Calculated properties

Formula & Space group & Method & Heat of formation [eV atom⁻¹] \\
\hline
PdPoCl2 & P21/m & r²SCAN+rVV10 & -0.69 \\